First-principles data

Formula & Symmetry & System & Functional & Remark & Result \\
\hline
bixbyite In₂O₃ & Ia-3 & aluminum–silicon complex (AlIn–SiIn) & r²SCAN & - & transition level above valence band (+2/+1) 0.12 eV \\
tetragonal Ba3 In2 O6 & I4/mmm & chlorine incorporated on the oxygen sublattice (ClO), site 4e at 0 0 0.3 & HSE06 & - & transition level above valence band (+1/0) 2.09 eV; transition level below conduction band (+1/0) 0.01 eV \\
rhombohedral As1 La1 Se1 Sr1 & R3m & nitrogen incorporated on the selenium sublattice (NSe) & r2SCAN+rVV10 with HSE06 band edges & - & transition level above valence band (0/-1) 0.03 eV; transition level below conduction band (0/-1) 1.33 eV \\
3R-AgInO₂ & - & interstitial oxygen (Oᵢ) & HSE06 & - & transition level above valence band (+1/0) 0.38 eV; transition level below conduction band (+1/0) 1.24 eV; transition level above valence band (0/-1) 1.57 eV; transition level below conduction band (0/-1) 0.05 eV \\
Ag1 In1 S1 Se1 & Cc & erbium dopant on a silver site & r2SCAN+rVV10 with HSE06 band edges & further charges may be stable; 4f levels left out & transition level above valence band (+2/+1) 1.16 eV; transition level below conduction band (+2/+1) 0.06 eV; transition level above valence band (+1/0) 1.21 eV; transition level below conduction band (+1/0) 0.01 eV \\
cubic Cd1 Cl8 Na6 & Fm-3m & silver incorporated on the cadmium sublattice (AgCd) & r2SCAN with HSE06 band edges & further charges may be stable & transition level above valence band (+1/0) 0.98 eV; transition level below conduction band (+1/0) 4.62 eV; transition level above valence band (0/-1) 2.27 eV; transition level below conduction band (0/-1) 3.32 eV \\
cubic spinel ZnIn₂S₄ & - & sulfur vacancy (VS) & DD-RSH-CAM & further charges may be stable & transition level above valence band (+2/0) 2.18 eV; transition level below conduction band (+2/0) 0.59 eV \\
hexagonal Br3 Cd1 Cs1 & P6₃/mmc & interstitial cesium (Csᵢ) & r2SCAN+rVV10 with HSE06 band edges & further charges may be stable & transition level above valence band (+1/0) 2.92 eV; transition level below conduction band (+1/0) 1.20 eV \\
kieserite (MgSO₄·H₂O) & - & copper incorporated on the magnesium sublattice (CuMg) & r2SCAN with HSE06 band edges & - & transition level above valence band (+1/0) 1.12 eV; transition level below conduction band (+1/0) 6.55 eV; transition level above valence band (0/-1) 4.36 eV; transition level below conduction band (0/-1) 3.31 eV \\
LiTa3O8 & C2/c & interstitial Li & DD-RSH-CAM & further charges may be stable & transition level above valence band (+1/0) 5.46 eV; transition level below conduction band (+1/0) 0.62 eV \\
monoclinic Bi3 In1 Se8 Sn2 & C2/m & tin vacancy (VSn) & r2SCAN+rVV10 with HSE06 band edges & further charges may be stable & transition level above valence band (+2/-2) 0.20 eV; transition level below conduction band (+2/-2) 0.45 eV \\
monoclinic Bi10 Mo3 O24 & C2 & molybdenum antisite on the bismuth site (MoBi), site 4c at 0.24 0.48 0.81 & HSE06 & From another starting structure this defect rearranged the whole cell, so a lower form exists, its energies are upper limits, and its levels may be wrong & transition level above valence band (-1/-2) 3.37 eV; transition level below conduction band (-1/-2) 0.44 eV \\
orthorhombic Cu1 Na1 S3 Zr1 & Cmcm & fluorine incorporated on the sulfur sublattice (FS), site 8f at 0 0.37 0.56 & HSE06 & further charges may be stable & transition level above valence band (+1/0) 1.39 eV; transition level below conduction band (+1/0) 0.01 eV \\
orthorhombic Cl1 O1 Sc1 & Pmmn & interstitial scandium (Scᵢ) & HSE06 & further charges may be stable & transition level above valence band (+3/+2) 3.12 eV; transition level below conduction band (+3/+2) 2.88 eV; transition level above valence band (+2/+1) 4.56 eV; transition level below conduction band (+2/+1) 1.44 eV; transition level above valence band (+1/0) 5.39 eV; transition level below conduction band (+1/0) 0.61 eV \\
tetragonal S3 Sr1 & P-42₁m & chlorine incorporated on the sulfur sublattice (ClS), site 4e at 0.18 0.68 0.47 & r2SCAN with HSE06 band edges & - & transition level above valence band (0/-1) 1.32 eV; transition level below conduction band (0/-1) 1.27 eV \\
orthorhombic S4 Sc2 Sr1 & Pnma & scandium vacancy (VSc), site 4c at 0.06 0.25 0.39 & r2SCAN with HSE06 band edges & further charges may be stable & transition level above valence band (+3/+1) 0.12 eV; transition level below conduction band (+3/+1) 2.21 eV; transition level above valence band (+1/-1) 0.70 eV; transition level below conduction band (+1/-1) 1.63 eV; transition level above valence band (-1/-3) 1.03 eV; transition level below conduction band (-1/-3) 1.30 eV \\